DFT results

## Zn10Cu2Sr (Fmmm, orthorhombic)
r2SCAN meta-GGA results
3d orbital population per Cu atom (occupied states): 9.8
band center ε_3d − EF of occupied Cu states: -3.31 eV
3d orbital population per Zn atom (occupied states): 10
band center ε_3d − EF of occupied Zn states: -7.61 eV

## Al4RhRu3 (Pmmm, orthorhombic)
DFT (PBEsol) results
DOS near EF (about ±0.2 eV): 0.659 states/eV per atom
arithmetic mean of the Voigt and Reuss shear moduli: 115.5 GPa
Young's modulus (Voigt–Reuss–Hill average): 294.6 GPa
νH: 0.275
aggregate compressional wave velocity VP: 6.775 km/s
shear sound speed (polycrystalline): 3.773 km/s

## ilmenite-type ZnGeO3 (R-3)
DD-RSH-CAM with spin-orbit coupling results
theoretical Eg: 5.83 eV

## Al7Co5 (Amm2, orthorhombic), +4.5% shear, axes [100] and [010]
MACE-MPA-0 (machine-learned potential) results
energy relative to the unstrained structure: 7.714 meV atom⁻¹
shear stress component: 4.295 GPa

## GaLa3O6 (Cmc21, orthorhombic)
r2SCAN meta-GGA results
remark: signs depend on the cell's orientation
piezoelectric strain constant d15: 4.9 pC/N
piezoelectric strain constant d24: 2.0 pC/N
piezoelectric strain constant d31: -0.7 pC/N
piezoelectric strain constant d32: -2.1 pC/N
piezoelectric strain constant d33: 0.9 pC/N

## BiAuO2 (P63/mmc)
r2SCAN meta-GGA results
ΔE(VB1–VB2): 0.53 eV

## TaFeLi4O6 (C2, monoclinic)
r2SCAN+U shifted to the HSE06 gap results
long-wavelength index of refraction: 1.97
ε∞: 3.90
refractive index n (λ = 589 nm): 2.02
long-wavelength Δn: 0.093
double refraction for 589 nm light: 0.106
Abbe no.: 28

## Ca2Al3Si3O13 (P21/m)
r2SCAN shifted to the HSE06 gap results
theoretical absorption onset relative to the band gap: 0.13 eV
direct absorption onset at α = 10 μm⁻¹: 2.42 eV
direct-transition absorption coefficient α(589 nm): 4.1 per μm
ideal solar cell efficiency η (thickness L = 0.5 μm, direct absorption): 22.5 %

## CdHg2SeS2 (Cmc21, orthorhombic)
r2SCAN meta-GGA results
compression modulus: 56 GPa

## AlPdRhMn (I-4m2, tetragonal)
r2SCAN meta-GGA results
Drude plasma frequency: 3.52 eV
√⟨v_F²⟩: 6.62 ×10⁵ m/s
resistivity–mean free path product (ρλ): 26.8 ×10⁻¹⁶ Ω m²
lowest free-carrier plasma energy: 3.38 eV
plasma frequency along the direction where it is highest: 3.78 eV
resistivity–mean free path product along the best axis: 23.2 ×10⁻¹⁶ Ω m²

## AcHTe (P-6m2, hexagonal)
HSE06 hybrid DFT results
theoretical Eg: 2.76 eV

## InCo2Nd (Pmma, orthorhombic)
r2SCAN meta-GGA results
average volume per atom: 19.4 A^3/atom